Computed values

[r²SCAN+rVV10] tetragonal Ba2CuAg3Sb4 (space group P-4m2, no. 115): nearest-neighbour Ag–Sb distance = 2.73 angstrom, nearest-neighbour Cu–Sb distance = 2.77 angstrom, nearest-neighbour Ba–Cu distance = 3.62 angstrom
[r²SCAN+rVV10] monoclinic K2TbDySe4 (space group P2/m, no. 10): mean Bader charge on potassium atoms = 0.80 e, mean Bader charge on terbium atoms = 1.89 e, mean Bader charge on dysprosium atoms = 1.90 e, mean Bader charge on selenium atoms = -1.35 e
[PBEsol] monoclinic Rh6SnPb (space group Cm, no. 8): mean density of states in a window of roughly ±0.4 eV centred on EF = 1.100 states/eV per atom, energy relative to the Cmmm ordering = -2.039 meV per atom
[r²SCAN] marcasite-type RuAs2 (space group Pnnm, no. 58), (010) surface, As termination above Ru, from the bulk band edges: surface electron affinity = 5.0 eV
[r²SCAN] tetragonal Hf3Ge2 (space group P4/mbm, no. 127), (100) surface, Hf termination above Ge: work function = 3.4 eV
[r²SCAN] Li3DyY2S6 (space group C2/m): effective mass of holes along c* = 0.45 m0, mh* along a = 2.2 m0, hole effective mass along [010] = 2.3 m0
[r²SCAN] orthorhombic ScCu5Al7 (space group Imm2, no. 44): DOS at EF = 0.23 per eV per atom
[mTASK] RhBiSe (space group P213), at 6 GPa: threshold energy for strong absorption (10 per micrometer) = 1.316 eV, reflectivity R(λ = 589 nm) = 50.92 %, refractive index n (λ = 589 nm) = 4.669, k at 589 nm = 2.433, refractive index n (λ = 193 nm) = 1.220, k at 193 nm = 2.114
[r²SCAN+SOC] Mg2CdZnTe4 (space group Pmm2), neutral Te vacancy (next to 2 Cd and 2 Mg), 32-atom cell, from the pure elements: formation energy = 3.0 eV
[r²SCAN+rVV10 with HSE06 band edges] HgCdTe2 (space group P-4m2), Te on Hg's site, in the growth that favours it most (remark: further charges may be stable): defect formation energy at mid-gap = 1.39 eV
[r²SCAN] trigonal BaYCu2Ge2 (space group P-3m1, no. 164), neutral barium-on-yttrium antisite defect (Ba_{Y}), 24-atom cell: avg. 1NN radial relaxation around the defect (+ outward, − inward) = 0.127 angstrom, largest displacement of a host atom = 0.158 angstrom
[r²SCAN] Pt2Sn (space group I4/mmm): width of the hyperbolic region = 0.00 eV, interband ε2 averaged over 800–2500 nm = 14